## tetragonal SrZrO3 (I4/mcm)
GGA-PBEsol results
unit cell volume: 274.9 Å³
number of formula units Z: 4

## F2 La3 Lu1 N2 Se2 (Cm)
r2SCAN+SOC results
volume of the unit cell (20 atoms): 426.0 Å³

## Hg1 Mg4 O6 Zn1 (C2/m)
r2SCAN+D3(BJ)-ATM results
conventional cell volume (Z = 2): 245.9 Å³

## Nb1 Se1 (P-6m2)
GGA-PBEsol results
unit cell volume: 34.65 Å³
number of formula units Z: 1